Computed values

Task: estimate the GGA-PBEsol result for Ti2GaAl3 (R-3m).
Answer: energy of formation -0.35 eV per atom

Task: estimate the r2SCAN meta-GGA result for Ni7PtSi8 (P-1) (at 600 K) (remark: metallic, and in good metals electrons carry most of the heat; the lattice part leaves out scattering by electrons, so may be too high).
Answer: lattice thermal conductivity 2.5 W/(m K), isotopically pure lattice thermal conductivity 2.5 W/(m K), lattice thermal conductivity in 100 nm grains 2.0 W/(m K), lattice thermal diffusivity 0.78 mm²/s, isochoric heat capacity 3.24 MJ/(m³ K) and heat capacity weighted anharmonic linewidth percent of frequency 2.7

Q: What does r2SCAN meta-GGA give for InSb2O4Cl (P4/mmm)?
A: The volume is 15.2 Å³ per atom.

Q: What does r2SCAN meta-GGA give for HoPtSb (F-43m) (at 600 K)?
A: The cubic forces at classical thermal displacements percent of harmonic is 22, the four phonon percent of heat carrying phonons scattering is 14 and the tunnelling percent of conductivity is 3.

Task: estimate the r2SCAN+rVV10 result for C<sub>20</sub>H<sub>16</sub>Cu<sub>2</sub>N<sub>4</sub>O<sub>21</sub>V<sub>8</sub> (P-1).
Answer: mean electron mass 39.00 electron masses

Task: estimate the r2SCAN+rVV10 result for Tl<sub>4</sub>N<sub>2</sub>Br<sub>5</sub> (C2/m).
Answer: field gradient Vzz (N) -11.0 ×10²¹ V/m², field gradient's asymmetry (N) 0.01, quadrupole coupling size (N) 5.46 MHz and highest NQR line (N) 4.10 MHz

Task: estimate the r2SCAN+rVV10 with HSE06 band edges result for Pa-3 PtP2(100) on I4/mcm SrS2(112).
Answer: valence offset (film less substrate) 0.266 eV and conduction offset (film less substrate) -0.352 eV

Q: What does r2SCAN+rVV10 give for SiSeS (Ima2)?
A: The quadrupole coupling size (S) is 21.5 MHz and the highest NQR line (S) is 11.5 MHz.